First-principles data

r2SCAN meta-GGA run on Ti2SiMoC4 (C2/m) finished: cell volume (16 atoms) = 156.1 Å³
DFT-LDA run on Ta4W5 (I4/mmm) finished: cell volume = 290.2 Å³, number of atoms in the cell = 18, volume per atom = 16.12 Å³